r2SCAN+rVV10 run on Pt2Mo-type Ni2Mo finished: unit cell volume (6 atoms) = 71.46 Å³
DFT-r2SCAN run on PbSiC2 in P3m1, #156 finished: unit cell volume (Z = 1) = 56.27 Å³
DFT-r2SCAN run on Co2TiZr in P4/mmm, #123 finished: unit cell volume = 59.60 Å³, number of formula units Z = 1
DFT-r2SCAN run on La3B2C2As2 in C2/m, #12 finished: unit cell volume (18 atoms) = 377.1 Å³
DFT-HSE06 run on W3TiCs2O12 in R-3m, #166 finished: unit cell volume (hexagonal axes) = 807.3 Å³, number of atoms in the cell = 54
r2SCAN+U run on CuK2Cl2F2 in Cmce, #64 finished: unit cell volume (Z = 4) = 562.0 Å³
N12-SX run on AgNaSn2Cl6 in R3 finished: unit cell volume (hexagonal axes, 30 atoms) = 917.4 Å³, volume per atom = 30.58 Å³
PET-OMAD-S (machine-learned potential) run on CdMgSSe in Pmm2, #25 finished: unit cell volume (4 atoms) = 101.2 Å³
DFT-r2SCAN run on Fe15Cr2Sm2 in R-3m, #166 finished: unit cell volume (hexagonal axes) = 794.0 Å³, number of atoms in the cell = 57
DFT-r2SCAN run on MgSc2 in Cmcm, #63 finished: unit cell volume (Z = 4) = 287.5 Å³
DFT-r2SCAN run on Ga4BaO7 in C2/c, #15 finished: unit cell volume = 720.0 Å³, number of atoms in the cell = 48
DFT (LDA) run on body-centered cubic vanadium finished: unit cell volume (2 atoms) = 25.08 Å³